DFT (LDA) predicts that Mg2HgIn2Pb in No. 6 has a volume of the unit cell (Z = 2) of 276.1 Å³.

r²SCAN+rVV10 predicts that half-Heusler ScPdSb has a unit cell volume of 252.4 Å³ and a number of formula units Z of 4.

MACE-MPA-0 (machine-learned potential) gives PdCo5GeSi5 in No. 25 a cell volume V of 142.9 Å³ and a number of formula units Z of 1.

DFT-PBEsol gives MgCd2ZnO4 in No. 156 a volume of the conventional unit cell of 111.1 Å³, a number of formula units Z of 1 and a volume per atom of 13.89 Å³.

DFT-r2SCAN gives HfTaH4 in No. 141 a unit cell volume (24 atoms) of 194.9 Å³.

DFT-HSE06 predicts that Cs2CoF6 (caesium hexafluorocobaltate(IV)) in No. 225 (remark: doubtful: the run may have ended in a false, metastable or unconverged electronic or spin state) has a volume of the conventional unit cell of 754.9 Å³ and a number of atoms in the cell of 36.

DFT-HSE06 gives CsAg2PO4 in I-42m a unit cell volume of 258.4 Å³, a number of formula units Z of 2 and a volume per atom of 16.15 Å³.

optPBE-vdW predicts that TiMo3C2P2 in No. 156 has a unit cell volume of 102.7 Å³ and a number of atoms in the cell of 8.

r²SCAN+D3(BJ)+SOC predicts that Cs2LiWF6 in Fm-3m has a volume of the conventional unit cell (Z = 4) of 631.8 Å³ and a volume per atom of 15.79 Å³.

DFT-HSE06 predicts that Rb2CuAuBr6 in No. 12 has a volume of the unit cell (20 atoms) of 709.2 Å³ and a volume per atom of 35.46 Å³.

DFT (LDA) predicts that BaCd2AgZn in No. 107 has a unit cell volume of 233.8 Å³ and a number of formula units Z of 2.

DFT-PBEsol gives Ba3SrHg2Bi4 in No. 8 a unit cell volume of 752.8 Å³ and a number of formula units Z of 2.

r²SCAN+rVV10 gives YGaAl in P-6m2 a cell volume (Z = 1) of 63.48 Å³ and a volume per atom of 21.16 Å³.

DFT-PBEsol gives EuCa2Zn2 in No. 65 a volume of the conventional unit cell of 285.1 Å³, a number of formula units Z of 2 and a volume per atom of 28.51 Å³.

r²SCAN+rVV10 predicts that Ge2NiCl6 in No. 147 has a cell volume of 217.6 Å³ and a number of atoms in the cell of 9.

rigid-ion Morse (force field) gives MgZnO2 in No. 141 a unit cell volume of 148.6 Å³ and a number of formula units Z of 4.

DFT (LDA) predicts that RuAl2 in No. 139 has a unit-cell volume (6 atoms) of 80.43 Å³.

r²SCAN+SOC gives SrZnPd4 in No. 65 a unit cell volume (12 atoms) of 218.7 Å³.

DFT-HSE06 gives Ca2LaFeO6 in No. 225 (remark: not the ground state) a cell volume V (Z = 4) of 545.7 Å³.

PET-OMat-S (machine-learned potential) gives Sr3Cd2SnGe in No. 15 a unit cell volume (28 atoms) of 910.9 Å³ and a volume per atom of 32.53 Å³.

DFT-PBE gives P4O9 (tetraphosphorus nonaoxide) in No. 146 a unit cell volume (hexagonal axes, Z = 3) of 753.1 Å³ and a volume per atom of 19.31 Å³.

r²SCAN+rVV10 gives CsCl-type CuBe a unit cell volume of 18.96 Å³, a number of formula units Z of 1 and a volume per atom of 9.480 Å³.

SevenNet-0 (machine-learned potential) gives YTaPt2 in No. 38 a unit cell volume of 154.3 Å³ and a number of atoms in the cell of 8.

DFT-r2SCAN predicts that Co2Ni4Ge3 in P63/mcm has a unit-cell volume of 208.4 Å³ and a number of atoms in the cell of 18.